DFT results

Formula; Symmetry; Method; Crystal density [g/cm3]; Decomposition energy ΔEd (compound minus competing phases) [meV/atom]; E_coh [eV/atom]
GdLa2KO4I2; P4/mmm, #123; r2SCAN+rVV10; 5.69; 55; 5.88
CrSi2O5; Pnma, #62; r²SCAN; 2.24; 73; 6.08